Simulation summary

When monoclinic Na₂Cu₂UTe₄ (sodium copper uranium telluride) in C2/m is calculated with r²SCAN+rVV10, the Cu–Te nearest-neighbor distance is 2.64 Å, the U–Te nearest-neighbor distance is 3.04 Å and the Na–Te nearest-neighbor distance is 3.19 Å.
We ran r2SCAN meta-GGA on Ca$_{3}$Au in Pnma and found that its Ca–Au nearest-neighbor distance is 2.95 Å.
When V$_{2}$Fe$_{3}$Ni$_{4}$ in C2/m is calculated with r2SCAN meta-GGA, the shortest Ni–Ni distance is 2.49 Å and the V–Fe nearest-neighbor distance is 2.50 Å.
When BaNi$_{5}$P$_{3}$ in Cmcm is calculated with r2SCAN meta-GGA, the Ni–P nearest-neighbor distance is 2.22 Å and the Ba–P nearest-neighbor distance is 3.18 Å.
When CdGaAlTeS$_{3}$ in P1 is calculated with r²SCAN+rVV10, the Al–S nearest-neighbor distance is 2.26 Å, the Ga–S nearest-neighbor distance is 2.29 Å, the Cd–S nearest-neighbor distance is 2.55 Å and the Ga–Te nearest-neighbor distance is 2.59 Å.
When V$_{3}$Mo$_{2}$Mn in Cmmm is calculated with r2SCAN meta-GGA, the V–Mn nearest-neighbor distance is 2.58 Å and the V–Mo nearest-neighbor distance is 2.62 Å.
We ran r2SCAN meta-GGA on Ti$_{2}$NiZn in P4mm and found that its Ni–Zn nearest-neighbor distance is 2.53 Å, its Ti–Ni nearest-neighbor distance is 2.56 Å and its Ti–Zn nearest-neighbor distance is 2.73 Å.
We ran r²SCAN+rVV10 on AlSbSeCl4 in I-4 and found that its Al–Cl nearest-neighbor distance is 2.12 Å and its Sb–Se nearest-neighbor distance is 2.68 Å.
We ran r2SCAN meta-GGA on La2PtAg in P4/mmm and found that its La–Pt nearest-neighbor distance is 3.15 Å and its La–Ag nearest-neighbor distance is 3.32 Å.
We ran r²SCAN+rVV10 on Y$_{2}$NI$_{3}$ in C2/m and found that its Y–N nearest-neighbor distance is 2.23 Å and its Y–I nearest-neighbor distance is 3.09 Å.
We ran r2SCAN meta-GGA on CuAuGa$_{4}$ in P4/mmm and found that its Cu–Ga nearest-neighbor distance is 2.49 Å and its Au–Ga nearest-neighbor distance is 2.64 Å.
When La$_{2}$PdAgSb$_{4}$ in P$\bar{4}$m2 is calculated with r²SCAN+rVV10, the Ag–Sb nearest-neighbor distance is 2.76 Å, the Pd–Sb nearest-neighbor distance is 2.76 Å, the shortest Sb–Sb distance is 3.15 Å and the La–Sb nearest-neighbor distance is 3.30 Å.
We ran r2SCAN meta-GGA on Y$_{2}$Cu$_{2}$In$_{3}$ in C2/m and found that its Cu–In nearest-neighbor distance is 2.64 Å and its Y–Cu nearest-neighbor distance is 3.03 Å.
When Zr9W4Ni in P63/mmc is calculated with r2SCAN meta-GGA, the Zr–Ni nearest-neighbor distance is 2.61 Å, the shortest W–W distance is 2.70 Å and the Zr–W nearest-neighbor distance is 2.95 Å.
When Mg$_{5}$In$_{2}$Al in I4/mmm is calculated with r2SCAN meta-GGA, the Mg–Al nearest-neighbor distance is 3.07 Å, the shortest Mg–Mg distance is 3.07 Å and the Mg–In nearest-neighbor distance is 3.15 Å.
We ran r2SCAN meta-GGA on Sr$_{2}$Pd$_{3}$PtAs$_{4}$ in P$\bar{4}$m2 and found that its Pd–As nearest-neighbor distance is 2.51 Å, its Pt–As nearest-neighbor distance is 2.58 Å and its Sr–As nearest-neighbor distance is 3.34 Å.